film of NiGe (001) (Pnma) on SiO2 (110) (I-42d)
functional: r²SCAN+rVV10 with HSE06 band edges
remark: this method failed a lab check: a barrier's change between two metals on one substrate
electron injection barrier: 3.43 eV
hole injection barrier: 4.40 eV

film of In (110) (I4/mmm) on Y2Si2O7 (110) (C2/m)
functional: r²SCAN+rVV10 with HSE06 band edges
remark: this method failed a lab check: a barrier's change between two metals on one substrate
electron injection barrier: 2.48 eV
hole injection barrier: 4.14 eV

monolayer PtTe2 on NiAl(110)
functional: r²SCAN+rVV10 with HSE06 band edges
remark: this method failed a lab check: a barrier's change between two contacts, against spectra
electron injection barrier: 0.855 eV
hole injection barrier: -0.204 eV

Fm-3m NbC(100) on P42/nmc Zn3P2(001)
functional: r²SCAN+rVV10 with HSE06 band edges
remark: this method failed a lab check: a barrier's change between two metals on one substrate
electron injection barrier: 1.07 eV
hole injection barrier: 0.11 eV

film of YGe (111) (Cmcm) on Si (110) (Fd-3m)
functional: r²SCAN+rVV10 with HSE06 band edges
remark: this method failed a lab check: a barrier's change between two metals on one substrate
electron injection barrier: 0.749 eV
hole injection barrier: 0.366 eV

MgF2 (100) (rutile type)–Nb (110) interface
functional: r²SCAN+rVV10 with HSE06 band edges
electron injection barrier: 2.34 eV

RhGa/F-terminated diamond (111) metal-semiconductor junction
functional: r²SCAN with HSE06 band edges
remark: this method failed its lab check
electron injection barrier: 0.84 eV
hole injection barrier: 4.46 eV

film of Zn (0001) (P63/mmc) on GeS (100) (Pnma)
functional: r²SCAN+rVV10 with HSE06 band edges
remark: this method failed a lab check: a barrier's change between two metals on one substrate
electron injection barrier: 0.574 eV
hole injection barrier: 1.11 eV

Gd3Si5 on GaSb(110)
functional: r²SCAN with HSE06 band edges
remark: this method failed a lab check: a barrier's change between two contacts on one III–V crystal; this method failed a lab check: a barrier's change between two nitrides or other such compounds on Si or Ge; 4f levels left out
electron injection barrier: 0.126 eV
hole injection barrier: 0.412 eV

P4/nmm HfSiS(001) on P63/mmc Mg3BN3(10-12)
functional: r²SCAN+rVV10 with HSE06 band edges
remark: this method failed a lab check: a barrier's change between two metals on one substrate
electron injection barrier: 0.50 eV
hole injection barrier: 2.08 eV

Be2Fe on SiGe(001)
functional: r²SCAN with HSE06 band edges
remark: this method failed its lab check
electron injection barrier: 0.62 eV
hole injection barrier: 0.42 eV

HfO2 (001) (tetragonal zirconia structure)–Ir (001) interface
functional: r²SCAN+rVV10 with HSE06 band edges
electron injection barrier: 2.55 eV

film of Ti2AlN (0001) (P63/mmc) on SnF3 (111) (Fm-3m)
functional: r²SCAN+rVV10 with HSE06 band edges
remark: this method failed a lab check: a barrier's change between two metals on one substrate
electron injection barrier: 2.11 eV
hole injection barrier: 1.86 eV

film of Zr (10-11) (P63/mmc) on MoTe2 (0001) (P63/mmc)
functional: r²SCAN+rVV10 with HSE06 band edges
remark: this method failed a lab check: a barrier's change between two metals on one substrate
electron injection barrier: 0.492 eV
hole injection barrier: 0.716 eV

film of NbRh3 (100) (Pm-3m) on Cu2ZnSnSe4 (100) (I-4)
functional: r²SCAN+rVV10 with HSE06 band edges
remark: this method failed a lab check: a barrier's change between two metals on one substrate
electron injection barrier: 0.22 eV
hole injection barrier: 0.54 eV

monolayer PdS2 in contact with Pt (111)
functional: r²SCAN+rVV10 with HSE06 band edges
remark: the sheet didn't stay whole; this method failed a lab check: a barrier's change between two contacts, against spectra
electron injection barrier: 0.825 eV
hole injection barrier: 1.412 eV

ZnAl2O4 (001) (spinel type)–Ni (001) interface
functional: r²SCAN+rVV10 with HSE06 band edges
electron injection barrier: 2.67 eV

film of Mg (0001) (P63/mmc) on Rb2Se (111) (Fm-3m)
functional: r²SCAN+rVV10 with HSE06 band edges
remark: this method failed a lab check: a barrier's change between two metals on one substrate
electron injection barrier: 1.37 eV
hole injection barrier: 1.26 eV

ZrNi3/AlGaSb2 (001) metal-semiconductor junction
functional: r²SCAN with HSE06 band edges
remark: this method failed its lab check
electron injection barrier: 0.36 eV
hole injection barrier: 0.49 eV

VIr/Si (111) metal-semiconductor junction
functional: r²SCAN with HSE06 band edges
remark: this method failed its lab check
electron injection barrier: 0.68 eV
hole injection barrier: 0.44 eV

HfNi2Ga/BeTe (001) metal-semiconductor junction
functional: r²SCAN with HSE06 band edges
remark: this method failed its lab check
electron injection barrier: 1.84 eV
hole injection barrier: 0.57 eV

MoSi2/BeTe (001) metal-semiconductor junction
functional: r²SCAN with HSE06 band edges
remark: this method failed a lab check: a barrier's change between two contacts on one III–V crystal; this method failed a lab check: a barrier's change between two nitrides or other such compounds on Si or Ge
electron injection barrier: 2.16 eV
hole injection barrier: 0.244 eV

film of HfSiS (001) (P4/nmm) on BaSe (100) (Fm-3m)
functional: r²SCAN+rVV10 with HSE06 band edges
remark: this method failed a lab check: a barrier's change between two metals on one substrate
electron injection barrier: 2.17 eV
hole injection barrier: 0.499 eV

PtGe/6H-SiC (000-1) metal-semiconductor junction
functional: r²SCAN with HSE06 band edges
remark: this method failed its lab check
electron injection barrier: 1.20 eV
hole injection barrier: 1.71 eV